Simulation summary

When ZrScTi2Ni8In4 (I4/mmm) is calculated with PET-OMat-S (machine-learned potential), the conventional cell volume is 478.7 Å³ and the number of formula units Z is 2.

We ran r²SCAN on NbPt3 (Pm-3m) and found that its unit cell volume is 62.75 Å³ and its number of atoms in the cell is 4.

When Sc2PbSnO6 (R3) is calculated with SG4, the conventional cell volume (hexagonal axes) is 389.2 Å³ and the number of atoms in the cell is 30.

When Nb4CoSi (P4/mcc) is calculated with MACE-MPA-0 (machine-learned potential), the cell volume V is 193.8 Å³ and the number of formula units Z is 2.

When SrLa2C6 (P21) is calculated with r²SCAN, the unit cell volume is 303.1 Å³ and the number of atoms in the cell is 18.

We ran Stillinger-Weber (force field) on Hg3Zn2S5 (R3m) and found that its volume of the unit cell (hexagonal axes) is 685.6 Å³ and its number of formula units Z is 3.

We ran SevenNet-l3i5 (machine-learned potential) on MnRhCoAl (F-43m) and found that its cell volume is 206.7 Å³, its number of formula units Z is 4 and its volume per atom is 12.92 Å³.

We ran BEEF-vdW on WIr2Rh (Cmcm) and found that its cell volume (16 atoms) is 235.5 Å³ and its volume per atom is 14.72 Å³.

We ran PBEsol on Pb3S2Se (P-3m1) and found that its unit cell volume (Z = 1) is 159.4 Å³.

When Ti (Fm-3m) is calculated with PET-OMat-S (machine-learned potential), the conventional cell volume (4 atoms) is 68.94 Å³ and the volume per atom is 17.23 Å³.

When Rb2BaZn3F12 (R-3m) is calculated with r²SCAN, the cell volume V (hexagonal axes) is 838.6 Å³, the number of formula units Z is 3 and the volume per atom is 15.53 Å³.

We ran PBEsol on Hf3TaNi4 (P4/mmm) and found that its cell volume is 121.1 Å³ and its number of atoms in the cell is 8.

We ran SevenNet-0 (machine-learned potential) on iron diboride (P6/mmm) and found that its unit cell volume is 21.55 Å³, its number of atoms in the cell is 3 and its volume per atom is 7.184 Å³.

We ran rev-vdW-DF2 on MoOI4 (I4/m) and found that its volume of the conventional unit cell (Z = 2) is 361.0 Å³.

When InAl3Sb3As (R3m) is calculated with PET-OMat-S (machine-learned potential), the cell volume (hexagonal axes) is 718.6 Å³ and the number of formula units Z is 3.

When Ba3Hf3As2P4 (P-1) is calculated with r²SCAN+rVV10, the cell volume is 299.2 Å³ and the number of formula units Z is 1.

When Co2MnSi (P4/mmm) is calculated with r²SCAN, the unit-cell volume is 43.80 Å³ and the number of formula units Z is 1.

When ZrPt2S5Se (Cm) is calculated with rVV10, the conventional cell volume is 393.8 Å³ and the number of formula units Z is 2.

When Ba2Sb2O7 (C2/m) is calculated with MACE-MPA-0 (machine-learned potential), the cell volume V is 458.5 Å³, the number of atoms in the cell is 22 and the volume per atom is 20.84 Å³.

When defect chalcopyrite cadmium indium telluride (I-4) is calculated with PET-OMAD-S (machine-learned potential), the cell volume (Z = 2) is 481.6 Å³ and the volume per atom is 34.40 Å³.

We ran PBEsol on K2Hg2AsSb (P3m1) and found that its unit cell volume is 189.9 Å³ and its number of formula units Z is 1.

When CsCrF3 (C2/c) is calculated with r²SCAN+U, the conventional cell volume (20 atoms) is 391.4 Å³.

We ran r²SCAN on NaCa2Lu2AsS4 (C2/m) and found that its unit cell volume is 449.6 Å³ and its number of formula units Z is 2.

We ran PBEsol on LaSbS2Br2 (P21/c) and found that its volume of the conventional unit cell (48 atoms) is 1312 Å³.

When SnCuO2 (P4/nmm) is calculated with PBE+D3(BJ), the volume of the unit cell (Z = 2) is 115.2 Å³.

We ran r²SCAN+rVV10 on Rb2TaBr4F2 (C2/m) and found that its unit cell volume (18 atoms) is 515.9 Å³.

When Pt3AgSi6 (R-3m) is calculated with MACE-MPA-0 (machine-learned potential), the unit cell volume (hexagonal axes) is 505.0 Å³ and the number of formula units Z is 3.

When CuTaN2 (R-3m) is calculated with r²SCAN, the volume of the unit cell (hexagonal axes) is 128.6 Å³ and the number of atoms in the cell is 12.

We ran r²SCAN on VZnAl2 (P4/mmm) and found that its cell volume is 57.72 Å³, its number of atoms in the cell is 4 and its volume per atom is 14.43 Å³.

We ran PBEsol on rock-salt ScN (Fm-3m) and found that its conventional cell volume (8 atoms) is 89.08 Å³.

When Fe3SnSi (P4/nmm) is calculated with r²SCAN, the cell volume (10 atoms) is 144.5 Å³.

When Nb2WMo2 (R-3m) is calculated with PET-OMat-S (machine-learned potential), the cell volume (hexagonal axes) is 251.7 Å³ and the number of atoms in the cell is 15.